DFT results

Formula, Symmetry, Case, Method, Result
Cs3PaU2O9, P-3m1, -, r2SCAN meta-GGA, me* 4.80 m₀
Ge2 Se6 Tl3 U1, C2/m, -, r2SCAN+rVV10, n(Tl 6s) per atom summed over filled states 1.9; occupied Tl 6s band centre relative to the VBM -4.47 eV; n(Tl 6p) per atom summed over filled states 1.0; n(U 6d) per atom summed over filled states 2.7; n(U 5f) per atom summed over filled states 2.8; occupied U 5f band centre relative to the VBM -0.77 eV
CaZnIrO5, C2/c, -, r2SCAN meta-GGA, electric field gradient Vzz at Ca 5.53 ×10²¹ V/m²; EFG asymmetry parameter η at the Ca site 0.59; Ca NQCC (absolute value) 5.45 MHz; frequency of the uppermost Ca NQR line 1.13 MHz; electric field gradient Vzz at Zn 4.75 ×10²¹ V/m²; EFG asymmetry parameter η at the Zn site 0.23
Al2 Se2 Y5, Cmce, -, r2SCAN meta-GGA, ρλ product along the least favorable axis 49.0 ×10⁻¹⁶ Ω m²; degree of spin polarization of the current 61 %
TlAuCl3, C2/m, -, HSE06 hybrid DFT, calculated min. direct gap 2.01 eV; calculated band-gap energy (incl. SOC) 1.68 eV; calculated minimum vertical band gap in the presence of SOC 1.92 eV
MoZn3Ga3, R3, -, r2SCAN meta-GGA, volume 15.5 Å3/atom
La4 N2 S1 Te2, C2/m, T/K = 600, r2SCAN+rVV10, median group velocity of heat-carrying phonons along the direction of lowest thermal conductivity 1.4 km s⁻¹; median lifetime of the phonons responsible for heat conduction along the hardest heat-flow direction 6.7 ps
Ag2 Br9 K3 Ni1, P2_1/m, -, r2SCAN+U+rVV10, n(Br 4p) per atom summed over filled states 5.5; band center ε_4p − EF of occupied Br states -2.03 eV